Simulation summary

[r2SCAN+rVV10] SiO₂ (101) (I4̄2d) on Ga₂O₃ (0001) (R3̄c): shortest interatomic distance across the interface = 1.63 Å
[r2SCAN+rVV10] C (100) (Fd3̄m) on AgIn₅Se₈ (001) (P4̄2m): shortest interatomic distance across the interface = 1.81 Å
[r2SCAN+rVV10] Al (110) (Fm3̄m) on InSe (0001) (R3m): shortest interatomic distance across the interface = 2.88 Å, interface dipole potential = -0.09 eV
[r2SCAN+rVV10] Im-3m Cr(110) on Pm-3m RbGeI3(110): shortest interatomic distance across the interface = 2.59 Å, interface dipole potential = -0.40 eV
[r2SCAN+rVV10] DyH₂ (110) (Fm3̄m) on ScPdSb (110) (F4̄3m): shortest interatomic distance across the interface = 2.20 Å, interface dipole potential = -2.24 eV
[r2SCAN+rVV10] TiAl₃ (101) (I4/mmm) on GeS (100) (Pnma): shortest interatomic distance across the interface = 2.35 Å, interface dipole potential = 0.0988 eV
[r2SCAN+rVV10] Ni₂In₃ (0001) (P3̄m1) on Na₃As (0001) (P6₃/mmc): shortest interatomic distance across the interface = 2.78 Å, interface dipole potential = 2.59 eV
[r2SCAN+rVV10] P42/mnm IrO2(100) on Fd-3m MgAl2O4(110): shortest interatomic distance across the interface = 1.86 Å, interface dipole potential = 0.80 eV